First-principles data

MnZnTeO6 [P-31c] | r2SCAN+U | unit cell volume: 193.0 Å³ | number of atoms in the cell: 18
MnP-type NiSi [Pnma] | PBE | unit cell volume: 97.46 Å³ | number of formula units Z: 4 | volume per atom: 12.18 Å³
TaRh2 [Immm] | BEEF-vdW | unit cell volume (6 atoms): 93.27 Å³
PbGaHf4As6 [I-42m] | LDA | unit cell volume (24 atoms): 451.2 Å³